compound; space group; method; remark; result
SnKCsF6; C2; HSE06; -; "unit cell volume (18 atoms) 419.5 Å³; volume per atom 23.31 Å³"
HfSnO4; C2/m; r2SCAN; -; "cell volume 330.4 Å³; number of atoms in the cell 24; volume per atom 13.77 Å³"
Ni3MgCa2; P63/mmc; r2SCAN+rVV10; -; "unit cell volume (Z = 2) 204.8 Å³; volume per atom 17.07 Å³"
TlHgAlCl4; C2/m; r2SCAN+rVV10; -; conventional cell volume (Z = 4) 946.4 Å³
CuCsS; Cmcm; HSE06; -; "volume of the conventional unit cell 470.9 Å³; number of formula units Z 4"
AlKSeTe; Cc; PET-OMat-S (machine-learned potential); -; unit cell volume (Z = 4) 539.8 Å³
GaNb4C2P; P-6m2; r2SCAN; -; volume of the unit cell (Z = 1) 112.8 Å³
MgKP; P213; r2SCANh; -; "unit cell volume (Z = 4) 330.5 Å³; volume per atom 27.54 Å³"
ErKH2; P-3m1; PBEsol; doubtful; "cell volume 80.00 Å³; number of atoms in the cell 4"
Hg2SSe; P-4m2; Stillinger-Weber (force field); -; "unit cell volume 212.6 Å³; number of formula units Z 2"
OsSi; F-43m; HSE06+D3; -; "unit-cell volume 145.1 Å³; number of atoms in the cell 8"
PtRuTi; P63/mmc; LDA; -; unit cell volume (Z = 2) 85.43 Å³
Dy2O2IBr; Pmma; PBE; -; "unit cell volume 335.3 Å³; number of atoms in the cell 12"
C2GeSi2; R-3m; PBEsol; -; "cell volume (hexagonal axes) 400.5 Å³; number of formula units Z 6; volume per atom 13.35 Å³"
TaTl2Cl4F2; C2/m; r2SCAN+rVV10; -; "volume of the unit cell (18 atoms) 431.5 Å³; volume per atom 23.97 Å³"
Ba2HfOS3; Immm; HSE06; -; "cell volume 338.2 Å³; number of atoms in the cell 14; volume per atom 24.16 Å³"
Ga5IrZr; P4/mmm; PET-OMat-S (machine-learned potential); -; "unit cell volume 122.7 Å³; number of atoms in the cell 7"
zinc-blende BeS; F-43m; AM05; -; "volume of the conventional unit cell (Z = 4) 114.0 Å³; volume per atom 14.25 Å³"
Ni3CoSi4; Pm; PBE; -; "unit cell volume 96.78 Å³; number of formula units Z 1; volume per atom 12.10 Å³"
Ti7Hf2C6; P1; PBEsol; -; "unit-cell volume 186.9 Å³; number of atoms in the cell 15"
VKCs2OF5; I4mm; r2SCAN+U; -; "unit cell volume 365.8 Å³; number of atoms in the cell 20"
Ga4Pd2CaSrSi2; C2; PET-OMat-S (machine-learned potential); -; "cell volume V 387.3 Å³; number of atoms in the cell 20; volume per atom 19.36 Å³"
AlCuMo; Imma; BEEF-vdW; -; "cell volume V 166.3 Å³; number of formula units Z 4"
Y6SbP4; Cmcm; r2SCAN+rVV10; -; "cell volume V 1086 Å³; number of formula units Z 4; volume per atom 24.69 Å³"
Fe2TaSc; Fm-3m; SevenNet-l3i5 (machine-learned potential); -; "volume of the conventional unit cell 233.0 Å³; number of atoms in the cell 16"
ZnAu4Ba2Si3; P-4m2; r2SCAN; -; unit-cell volume (10 atoms) 214.9 Å³
Sn3NiCu5Sb3; R3; r2SCAN; -; "unit-cell volume (hexagonal axes) 670.9 Å³; number of atoms in the cell 36"
ZnMg2; Fm-3m; r2SCAN; -; "cell volume V (Z = 4) 264.4 Å³; volume per atom 22.03 Å³"
GaCrV4; C2/m; r2SCAN; -; "conventional cell volume 161.9 Å³; number of formula units Z 2"
Cu2NiMn; I-4m2; r2SCAN; -; "cell volume 94.40 Å³; number of formula units Z 2"
rock-salt NaBr; Fm-3m; r2SCAN+D4; -; unit cell volume (8 atoms) 207.9 Å³
Ce2N2H; P-3m1; r2SCAN; -; "unit cell volume 77.50 Å³; number of atoms in the cell 5"